Simulation summary

- orthorhombic Y$_5$RuAg$_2$ (Pbam, no. 55): r2SCAN energy above the hull (EAH) 31 meV atom⁻¹, E$_{coh}$ 4.36 eV per atom, total density of states (TDOS) at E$_F$ 0.81 per eV per atom, Sommerfeld constant without mass enhancement 15.28 mJ/(mol K²), theoretical density 6.18 g/cm³
- tetragonal Ca$_2$Rh$_3$PtGe$_4$ (P$\bar{4}$m2, no. 115): r2SCAN energy above the hull (EAH) 80 meV atom⁻¹, E$_{coh}$ 4.95 eV per atom, total density of states (TDOS) at E$_F$ 0.57 per eV per atom, Sommerfeld constant without mass enhancement 13.5 mJ/(mol K²), theoretical density 8.09 g/cm³, heat of formation with spin-orbit effects included -0.775 eV per atom
- orthorhombic LaFe$_{10}$Si$_2$ (Immm, no. 71): r2SCAN energy above the hull (EAH) 79 meV atom⁻¹, E$_{coh}$ 4.74 eV per atom, total density of states (TDOS) at E$_F$ 0.58 per eV per atom, Sommerfeld constant without mass enhancement 17.7 mJ/(mol K²), theoretical density 7.17 g/cm³
- Zn$_{30.4}$Zr$_{13}$O$_{56.5}$ glass: r2SCAN+rVV10 (remark: a learned potential made the glass) S$_{vib}$(300 K) 2.69 k_B per atom, phonon zero-point energy 60.4 meV atom⁻¹
- glassy FeCrSiB (atomic ratio Fe:Cr:Si:B = 73:6:5:16): r2SCAN (remark: a learned potential made the glass) S$_{vib}$(300 K) 3.07 k_B per atom, phonon zero-point energy 47.4 meV atom⁻¹
- monoclinic Sr$_4$IrZn (C2/c, no. 15): r2SCAN energy above the hull (EAH) 86 meV atom⁻¹, E$_{coh}$ 2.79 eV per atom, total density of states (TDOS) at E$_F$ 0.61 per eV per atom, Sommerfeld constant without mass enhancement 8.58 mJ/(mol K²), theoretical density 4.79 g/cm³, heat of formation with spin-orbit effects included -0.141 eV per atom
- K2PdPtBr6 (Fm-3m): r2SCAN+rVV10 energy above the hull (EAH) 71 meV atom⁻¹, E$_{coh}$ 3.10 eV per atom, total density of states (TDOS) at E$_F$ 0.21 per eV per atom, Sommerfeld constant without mass enhancement 4.9 mJ/(mol K²), theoretical density 5.16 g/cm³, heat of formation with spin-orbit effects included -0.962 eV per atom
- tetragonal NaAlGe (P4/nmm, no. 129): r2SCAN C$_V$ at 50 K 18.9 J/(mol K), C$_V$ at 100 K 45.0 J/(mol K), C$_V$ at 200 K 64.2 J/(mol K), C$_V$ at 298 K 69.6 J/(mol K), C$_V$ at 600 K 73.5 J/(mol K), C$_V$ at 1000 K 74.4 J/(mol K)
- orthorhombic Ca$_2$CuAg (Amm2, no. 38): r2SCAN, harmonic, at constant volume C$_V$(298 K) from r2SCAN harmonic phonons 96.8 J/(mol K)
- tetragonal TaMo$_2$B$_2$ (P4/mbm, no. 127): PBEsol+DMFT electronic specific heat coefficient 6.810 mJ/(mol K²)
- trigonal HfZr$_2$Ru$_3$ (P$\bar{3}$m1, no. 164): r2SCAN energy above the hull (EAH) 0.0 meV atom⁻¹, E$_{coh}$ 6.87 eV per atom, total density of states (TDOS) at E$_F$ 0.19 per eV per atom, Sommerfeld constant without mass enhancement 2.64 mJ/(mol K²), theoretical density 10.72 g/cm³, heat of formation with spin-orbit effects included -0.770 eV per atom
- MnTi2GeO6 (R3): r2SCAN+U C$_V$ at 50 K 29 J/(mol K), C$_V$ at 100 K 82 J/(mol K), C$_V$ at 200 K 159 J/(mol K), C$_V$ at 298 K 197 J/(mol K), C$_V$ at 600 K 234 J/(mol K), C$_V$ at 1000 K 244 J/(mol K)
- hexagonal Sc$_4$InN$_3$ (P6$_3$/mmc, no. 194): r2SCAN, harmonic, at constant volume C$_V$(298 K) from r2SCAN harmonic phonons 160.0 J/(mol K)
- Ta3RhBe8 (P3m1): r2SCAN energy above the hull (EAH) 0.0 meV atom⁻¹, E$_{coh}$ 5.33 eV per atom, total density of states (TDOS) at E$_F$ 0.34 per eV per atom, Sommerfeld constant without mass enhancement 9.7 mJ/(mol K²), theoretical density 9.12 g/cm³, heat of formation with spin-orbit effects included -0.356 eV per atom
- trigonal Sc$_3$Cu$_4$Ga$_2$ (P$\bar{3}$m1, no. 164): r2SCAN energy above the hull (EAH) 86 meV atom⁻¹, E$_{coh}$ 4.07 eV per atom, total density of states (TDOS) at E$_F$ 0.33 per eV per atom, Sommerfeld constant without mass enhancement 7.11 mJ/(mol K²), theoretical density 6.35 g/cm³
- tetragonal SmBi$_2$O$_4$Cl (P4/mmm, no. 123): r2SCAN vibrational entropy at 50 K 24.8 J/(mol K), vibrational entropy at 100 K 74.4 J/(mol K), vibrational entropy at 200 K 157.6 J/(mol K), vibrational entropy at 298 K 221.6 J/(mol K), vibrational entropy at 600 K 349.6 J/(mol K), vibrational entropy at 1000 K 448.8 J/(mol K)
- orthorhombic In$_3$Se (Imma, no. 74): r2SCAN+rVV10 energy above the hull (EAH) 72 meV atom⁻¹, E$_{coh}$ 2.92 eV per atom, total density of states (TDOS) at E$_F$ 0.39 per eV per atom, Sommerfeld constant without mass enhancement 3.68 mJ/(mol K²), theoretical density 6.65 g/cm³
- Hf2CoIn (Fm-3m), double counting: fixed, bands: pbesol, kelvin: 600: PBEsol+DMFT at 600 K with a fixed double counting magnetic-ion contribution to the states at the poorer edge of the DMFT gap (0 if there is no gap or a wide band sets it) 0.00 %, electronic heat capacity coefficient by DMFT 29.00 mJ/(mol K²)
- tetragonal WCo$_3$AlCu (I4/mmm, no. 139): PBEsol+DMFT electronic specific heat coefficient 21.408 mJ/(mol K²)
- tetragonal CoFeRhS$_4$ (P4$_1$22, no. 91): r2SCAN energy above the hull (EAH) 30 meV atom⁻¹, E$_{coh}$ 4.36 eV per atom, total density of states (TDOS) at E$_F$ 0.11 per eV per atom, Sommerfeld constant without mass enhancement 1.82 mJ/(mol K²), theoretical density 4.83 g/cm³
- rhombohedral TiNb$_2$Pt$_4$Al (R$\bar{3}$m, no. 166), on the lattice of TiNb2Ru4Al: PBEsol+DMFT electronic specific heat coefficient 21.232 mJ/(mol K²)
- BaSr2Si3O9 (P-1): r2SCAN vibrational entropy at 50 K 27 J/(mol K), vibrational entropy at 100 K 86 J/(mol K), vibrational entropy at 200 K 200 J/(mol K), vibrational entropy at 298 K 294 J/(mol K), vibrational entropy at 600 K 504 J/(mol K), vibrational entropy at 1000 K 681 J/(mol K)
- tetragonal Pt$_2$CuIn (P4/mmm, no. 123): r2SCAN energy above the hull (EAH) 9 meV atom⁻¹, E$_{coh}$ 4.84 eV per atom, total density of states (TDOS) at E$_F$ 0.26 per eV per atom, Sommerfeld constant without mass enhancement 2.40 mJ/(mol K²), theoretical density 15.31 g/cm³, heat of formation with spin-orbit effects included -0.401 eV per atom
- rhombohedral FePd$_2$Al$_4$ (R$\bar{3}$m, no. 166): PBEsol+DMFT electronic specific heat coefficient 8.281 mJ/(mol K²)
- monoclinic Pd$_8$GaAl$_2$ (C2/m, no. 12): r2SCAN energy above the hull (EAH) 33 meV atom⁻¹, E$_{coh}$ 4.51 eV per atom, total density of states (TDOS) at E$_F$ 0.34 per eV per atom, Sommerfeld constant without mass enhancement 8.9 mJ/(mol K²), theoretical density 10.06 g/cm³
- tetragonal Y$_2$VO$_4$(PO$_4$) (I$\bar{4}$m2, no. 119): r2SCAN vibrational entropy at 50 K 10 J/(mol K), vibrational entropy at 100 K 47 J/(mol K), vibrational entropy at 200 K 134 J/(mol K), vibrational entropy at 298 K 210 J/(mol K), vibrational entropy at 600 K 378 J/(mol K), vibrational entropy at 1000 K 520 J/(mol K)
- tetragonal Mg$_3$O$_2$Se (P4/mmm, no. 123): PET-MAD, harmonic, on a structure that the potential relaxed and DFT didn't first phononic band gap edge ratio from a machine-learned interatomic potential (upper/lower, 1 when there is no gap) 1, zero-point energy from a machine-learned potential 59.9 meV atom⁻¹, vibrational contribution to the entropy at T = 298 K (ML potential) 129.6 J/(mol K)
- rhombohedral Y$_3$In$_3$TiTe$_8$ (R$\bar{3}$m, no. 166): r2SCAN+rVV10 C$_V$ at 50 K 204 J/(mol K), C$_V$ at 100 K 310 J/(mol K), C$_V$ at 200 K 356 J/(mol K), C$_V$ at 298 K 366 J/(mol K), C$_V$ at 600 K 372 J/(mol K), C$_V$ at 1000 K 374 J/(mol K)
- BaSrGa4O8 (Imm2): r2SCAN vibrational entropy at 50 K 31 J/(mol K), vibrational entropy at 100 K 97 J/(mol K), vibrational entropy at 200 K 220 J/(mol K), vibrational entropy at 298 K 319 J/(mol K), vibrational entropy at 600 K 529 J/(mol K), vibrational entropy at 1000 K 699 J/(mol K)
- hexagonal FePd$_5$ (P$\bar{6}$2m, no. 189): r2SCAN C$_V$ at 50 K 48.0 J/(mol K), C$_V$ at 100 K 104.4 J/(mol K), C$_V$ at 200 K 135.6 J/(mol K), C$_V$ at 298 K 143.4 J/(mol K), C$_V$ at 600 K 148.2 J/(mol K), C$_V$ at 1000 K 148.8 J/(mol K)
- orthorhombic Zr$_2$AlB$_2$ (Cmmm, no. 65): r2SCAN energy above the hull (EAH) 80 meV atom⁻¹, E$_{coh}$ 6.25 eV per atom, total density of states (TDOS) at E$_F$ 0.25 per eV per atom, Sommerfeld constant without mass enhancement 2.95 mJ/(mol K²), theoretical density 5.60 g/cm³
- monoclinic Mg$_2$Ge$_2$As$_3$P (C2, no. 5): PET-OMAD-S (machine-learned potential) direction-averaged CLTE at 300 K 4.371 10⁻⁶/K, Grüneisen parameter at 300 K 0.474, C$_P$(T = 300 K) 182.64 J/(mol K), entropy at 298.15 K 252.88 J/(mol K)